Compound; Space group; System; Method; Remark; Result
rhombohedral magnesium zinc titanium oxide (MgZnTi₂O₆); No. 146; calculated at 300 K; r²SCAN; -; "intragrain lattice thermal conductivity along a for a grain size of 100 nm 4.3 W/m-K; single-grain lattice thermal conductivity κ_l (b axis, 100 nm grain) 4.3 W/m-K; lattice contribution to the thermal conductivity along c within one grain of size 100 nm 3.7 W/m-K"
monoclinic calcium copper platinum oxide (Ca₇CuPt₂O₁₂); No. 5; calculated at 300 K; r²SCAN; -; "intragrain lattice thermal conductivity along a for a grain size of 100 nm 2.6 W/m-K; single-grain lattice thermal conductivity κ_l (b axis, 100 nm grain) 1.9 W/m-K; lattice contribution to the thermal conductivity along c within one grain of size 100 nm 2.7 W/m-K"
tetragonal strontium calcium telluride (SrCa₄Te₅); No. 139; calculated at 300 K; r2SCAN+rVV10; -; "intragrain lattice thermal conductivity along a for a grain size of 100 nm 5.2 W/m-K; single-grain lattice thermal conductivity κ_l (b axis, 100 nm grain) 5.2 W/m-K; lattice contribution to the thermal conductivity along c within one grain of size 100 nm 2.6 W/m-K"
CrWO4; Cmmm; at 600 K; r2SCAN+U; -; "intragrain lattice thermal conductivity along a for a grain size of 100 nm 8.7 W/m-K; single-grain lattice thermal conductivity κ_l (b axis, 100 nm grain) 7.4 W/m-K; lattice contribution to the thermal conductivity along c within one grain of size 100 nm 18 W/m-K"
orthorhombic cadmium beryllium selenide (CdBe₂Se₃); No. 43; calculated at 600 K; r²SCAN; -; "intragrain lattice thermal conductivity along a for a grain size of 100 nm 1.9 W/m-K; single-grain lattice thermal conductivity κ_l (b axis, 100 nm grain) 1.6 W/m-K; lattice contribution to the thermal conductivity along c within one grain of size 100 nm 1.7 W/m-K"
monoclinic zinc palladium scandium oxide (ZnPdScO₄); No. 15; calculated at 600 K; r²SCAN; -; "intragrain lattice thermal conductivity along a for a grain size of 100 nm 6.3 W/m-K; single-grain lattice thermal conductivity κ_l (b axis, 100 nm grain) 5.0 W/m-K; lattice contribution to the thermal conductivity along c within one grain of size 100 nm 5.1 W/m-K"
rhombohedral BaCo₂(PO₄)₂; No. 148; calculated at 600 K; r2SCAN+U; -; "intragrain lattice thermal conductivity along a for a grain size of 100 nm 2.3 W/m-K; single-grain lattice thermal conductivity κ_l (b axis, 100 nm grain) 2.3 W/m-K; lattice contribution to the thermal conductivity along c within one grain of size 100 nm 1.1 W/m-K"
trigonal palladium tin fluoride (PdSnF₆); No. 163; calculated at 600 K; r²SCAN; -; "intragrain lattice thermal conductivity along a for a grain size of 100 nm 1.5 W/m-K; single-grain lattice thermal conductivity κ_l (b axis, 100 nm grain) 1.5 W/m-K; lattice contribution to the thermal conductivity along c within one grain of size 100 nm 2.4 W/m-K"
tetragonal Ga₂TeS₂; No. 109; calculated at 300 K; r2SCAN+rVV10; -; "intragrain lattice thermal conductivity along a for a grain size of 100 nm 2.1 W/m-K; single-grain lattice thermal conductivity κ_l (b axis, 100 nm grain) 2.1 W/m-K; lattice contribution to the thermal conductivity along c within one grain of size 100 nm 1.9 W/m-K"
monoclinic As₂Te₅; No. 12; calculated at 300 K; r2SCAN+rVV10; "metallic, and in good metals electrons carry most of the heat; the lattice part leaves out scattering by electrons, so may be too high"; "intragrain lattice thermal conductivity along a for a grain size of 100 nm 0.61 W/m-K; single-grain lattice thermal conductivity κ_l (b axis, 100 nm grain) 2.4 W/m-K; lattice contribution to the thermal conductivity along c within one grain of size 100 nm 0.60 W/m-K"
GaP3O9; P21/c; at 600 K; r²SCAN; -; single-grain lattice thermal conductivity κ_l (b axis, 100 nm grain) 1.1 W/m-K
beta-LaS₂; -; calculated at 300 K; r²SCAN; -; "intragrain lattice thermal conductivity along a for a grain size of 100 nm 2.2 W/m-K; single-grain lattice thermal conductivity κ_l (b axis, 100 nm grain) 1.7 W/m-K; lattice contribution to the thermal conductivity along c within one grain of size 100 nm 2.3 W/m-K"
α-B2O3; P3121; at 300 K; r²SCAN; -; "intragrain lattice thermal conductivity along a for a grain size of 100 nm 8.9 W/m-K; single-grain lattice thermal conductivity κ_l (b axis, 100 nm grain) 8.9 W/m-K; lattice contribution to the thermal conductivity along c within one grain of size 100 nm 4.0 W/m-K"
tetragonal strontium beryllium nitride (SrBe₂N₂); No. 140; calculated at 600 K; r²SCAN; -; "intragrain lattice thermal conductivity along a for a grain size of 100 nm 9.3 W/m-K; single-grain lattice thermal conductivity κ_l (b axis, 100 nm grain) 9.3 W/m-K; lattice contribution to the thermal conductivity along c within one grain of size 100 nm 2.7 W/m-K"
tetragonal UP₂S₆; No. 84; calculated at 600 K; r2SCAN+rVV10; -; "intragrain lattice thermal conductivity along a for a grain size of 100 nm 0.72 W/m-K; single-grain lattice thermal conductivity κ_l (b axis, 100 nm grain) 0.72 W/m-K; lattice contribution to the thermal conductivity along c within one grain of size 100 nm 1.0 W/m-K"
K3P11; Pbcn; at 300 K; r2SCAN+rVV10; -; "intragrain lattice thermal conductivity along a for a grain size of 100 nm 0.43 W/m-K; single-grain lattice thermal conductivity κ_l (b axis, 100 nm grain) 0.42 W/m-K; lattice contribution to the thermal conductivity along c within one grain of size 100 nm 0.40 W/m-K"